Calculated properties

1. MoNiGe in Imma, #74: PBEsol lowest zone-center optical phonon frequency (negative if imaginary) 54.42 cm-1
2. Fe3Zn2 in P-1: r2SCAN elastic stiffness constant C24 26.8 GPa, elastic stiffness constant C25 -9.3 GPa, elastic stiffness constant C26 48.9 GPa, elastic stiffness constant C34 -38.6 GPa, elastic stiffness constant C35 -31.4 GPa, elastic stiffness constant C36 -14.3 GPa
3. Cs2LiInF6 in P-3m1: PBEsol computed VBM–CBM gap 5.58 eV
4. BaYBS₄ in P2₁/m, #11: r2SCAN (remark: has imaginary modes) optical dielectric constant 5.38, refractive index n 2.32, optical anisotropy Δn 0.101, reflectivity below the band gap 0.158, electronic polarizability αe 22.0 Å³ per formula unit, highest LO frequency of the IR-active modes 661 cm-1
5. InNbO2F2 in Pca21: r2SCAN+rVV10 incompressibility 28 GPa
6. Y₂ScGa₆ in P6/mmm, #191: r2SCAN ε2 at 3 eV excluding the intraband (Drude) term 15, ε2 at 5 eV excluding the intraband (Drude) term 11
7. Cs₂InF₅ in P4/mmm, #123: PBEsol computed VBM–CBM gap 5.09 eV
8. BiAuO3 in Pnma, at 300 K: r2SCAN+rVV10 frequency below which phonons contribute 50% of κL in 100 nm grains 52 cm-1, frequency below which phonons contribute 90% of κL in 100 nm grains 166 cm-1
9. MgZnTe2 in P-4m2, N on Te's site: HSE06 (remark: further charges may be stable) (0/-1) defect level above the top of the valence band 0.10 eV, (0/-1) defect level below the bottom of the conduction band 2.44 eV
10. Rh2PdInB in P4/mmm: r2SCAN ε2 at 0.5 eV excluding the intraband (Drude) term 28, ε2 at 0.75 eV excluding the intraband (Drude) term 33, ε2 at 1 eV excluding the intraband (Drude) term 48, ε2 at 1.25 eV excluding the intraband (Drude) term 39, ε2 at 1.5 eV excluding the intraband (Drude) term 33, ε2 at 2 eV excluding the intraband (Drude) term 20
11. YNb₂O₆ in C2/m, #12: PBEsol formation energy per atom -2.94 eV per atom
12. YGa on 4H-SiC(0001): r2SCAN γ_int 1.56 J/m^2